First-principles data

| compound | symmetry | functional | remark | result |
|---|---|---|---|---|
| Sn2Rb2O3 | R-3m | r2SCAN meta-GGA | - | cell volume V (hexagonal axes) 489.3 Å³; number of formula units Z 3 |
| AgVO8I2 | Pccn | revPBE | it relaxed far from the starting structure | cell volume V 3494 Å³; number of atoms in the cell 192; volume per atom 18.20 Å³ |
| InN (indium nitride) | - | r2SCAN+rVV10 | - | cell volume V (Z = 2) 62.11 Å³; volume per atom 15.53 Å³ |
| Pd4Au | R-3m | DFT (PBEsol) | - | cell volume V (hexagonal axes) 225.3 Å³; number of atoms in the cell 15 |
| VZn2BiO6 | P-1 | r2SCANh | - | cell volume V (20 atoms) 258.8 Å³ |
| PbAgSeI | R3m | PET-MAD-S 1.6 (machine-learned potential) | - | cell volume V (hexagonal axes) 353.3 Å³; number of formula units Z 3; volume per atom 29.44 Å³ |
| KTaVO5 | C2/c | r2SCAN+U | - | cell volume V (32 atoms) 450.6 Å³ |
| ω-titanium | - | PET-MAD-S 1.6 (machine-learned potential) | - | cell volume V (3 atoms) 51.37 Å³; volume per atom 17.12 Å³ |
| YCl3 (yttrium chloride) | Pmmn | MACE-MPA-0+D3(BJ) (machine-learned potential) | - | cell volume V 216.5 Å³; number of formula units Z 2 |
| Zn6Mg2S5Se3 | P3m1 | r2SCAN meta-GGA | - | cell volume V (16 atoms) 343.7 Å³; volume per atom 21.48 Å³ |
| AlGaIn3As5 | Cm | B3LYP | - | cell volume V (20 atoms) 544.3 Å³ |
| TaNiF6 | I4/mmm | PBEsol+U | - | cell volume V (16 atoms) 280.9 Å³ |